Calculated properties

Within r2SCAN+U, Sr2CrOsO6 (space group Fm-3m, no. 225) is found to have a ρ_calc of 7.15 g/cc.
Within r2SCAN+rVV10, Li2BaI4 (space group Pnma) is found to have a ρ_calc of 4.63 g/cc, an energy relative to competing phases of 20 meV atom⁻¹ and an atomisation energy per atom of 3.27 eV atom⁻¹.
KBa2Ag6 (space group P6/mmm, no. 191) was studied in DFT (r2SCAN), where its ρ_calc equals 5.97 g/cc, its energy relative to competing phases equals 37 meV atom⁻¹, its atomisation energy per atom equals 2.63 eV atom⁻¹ and its Fermi-level density of states equals 0.28 per eV per atom.
Within r2SCAN+U, Na2MnScO3F (space group P4/nmm, no. 129) is found to have a ρ_calc of 3.88 g/cc and an energy relative to competing phases of 97 meV atom⁻¹.
La2PdSe4 (space group I4/mmm, no. 139) was studied in r2SCAN+rVV10, where its ρ_calc equals 6.23 g/cc, its energy relative to competing phases equals 183 meV atom⁻¹, its atomisation energy per atom equals 5.00 eV atom⁻¹ and its Fermi-level density of states equals 0.97 per eV per atom.
NaCu4FeO8 (space group F-43m, no. 216) was studied in DFT (r2SCAN), where its ρ_calc equals 5.23 g/cc, its energy relative to competing phases equals 63 meV atom⁻¹ and its atomisation energy per atom equals 4.06 eV atom⁻¹.
ScSBr (space group P3m1, no. 156) was studied in r2SCAN+rVV10, where its ρ_calc equals 3.49 g/cc, its energy relative to competing phases equals 53 meV atom⁻¹ and its atomisation energy per atom equals 4.98 eV atom⁻¹.
Within r2SCAN+rVV10, double perovskite Ca2CrReO6 is found to have a ρ_calc of 6.20 g/cc, an energy relative to competing phases of -28 meV atom⁻¹, an atomisation energy per atom of 5.98 eV atom⁻¹ and a Fermi-level density of states of 0.17 per eV per atom.